r²SCAN run on NiAs-type baria finished: Frohlich mass (hole) = 1.0 m0, Frohlich mass (electron) = 0.59 m0